{"formula": "Mn3Sn", "sg": "I4/mmm, tetragonal", "xc": "CHGNet 0.3.0 (machine-learned potential)", "unit cell volume (Z = 2) [Å³]": 120.8}
{"formula": "Fe2P-type barium chloride", "xc": "PBE", "unit-cell volume [Å³]": 269.6, "number of atoms in the cell": 9, "volume per atom [Å³]": 29.95}
{"formula": "wurtzite ZnS", "sg": "P63mc", "xc": "Stillinger-Weber (force field)", "cell volume [Å³]": 78.99, "number of formula units Z": 2}
{"formula": "Ni2CoSe4", "sg": "P-1", "xc": "r2SCAN", "cell volume V [Å³]": 118.2, "number of formula units Z": 1}
{"formula": "Pt4CuAl5", "sg": "P4/mmm, tetragonal", "xc": "MACE-MPA-0 (machine-learned potential)", "unit cell volume (Z = 1) [Å³]": 144.2}
{"formula": "La8RhPd5", "sg": "I-4, tetragonal", "xc": "r2SCAN", "unit cell volume (Z = 2) [Å³]": 769.4}
{"formula": "Sc3ZrN4", "sg": "Cmmm", "xc": "r2SCAN", "unit cell volume [Å³]": 184.3, "number of atoms in the cell": 16}
{"formula": "KLaCs2I6", "sg": "R3, rhombohedral", "xc": "r2SCAN", "unit cell volume (hexagonal axes) [Å³]": 1593, "number of atoms in the cell": 30}
{"formula": "Ti4GaGe", "sg": "P4/mmm, tetragonal", "xc": "PBEsol", "conventional cell volume [Å³]": 93.96, "number of formula units Z": 1}
{"formula": "C13H11BrO5", "sg": "P-1, triclinic", "xc": "r²SCAN+rVV10", "volume of the conventional unit cell (Z = 2) [Å³]": 594.6}
{"formula": "Ag2CdBr2Cl2", "sg": "Pmn2_1, orthorhombic", "xc": "r²SCAN+rVV10", "volume of the conventional unit cell [Å³]": 387.7, "number of atoms in the cell": 14, "volume per atom [Å³]": 27.69}
{"formula": "IrRhAl2", "sg": "P4/mmm, tetragonal", "xc": "MACE-MPA-0 (machine-learned potential)", "volume of the conventional unit cell [Å³]": 54.26, "number of atoms in the cell": 4}
{"formula": "ZrAgSi2", "sg": "P4/nmm, tetragonal", "xc": "PBEsol", "conventional cell volume (Z = 2) [Å³]": 132.3, "volume per atom [Å³]": 16.54}
{"formula": "Ba3SrTa2O9", "sg": "P6_3/mmc, hexagonal", "xc": "PET-OMAD-S+D3(BJ) (machine-learned potential)", "unit-cell volume [Å³]": 479.2, "number of atoms in the cell": 30, "volume per atom [Å³]": 15.97}
{"formula": "luberoite (Pt5Se4)", "xc": "PBEsol", "unit-cell volume [Å³]": 331.0, "number of atoms in the cell": 18}
{"formula": "Bi3O4Cl", "sg": "P4/mmm, tetragonal", "xc": "r²SCAN+rVV10", "cell volume V [Å³]": 137.4, "number of formula units Z": 1}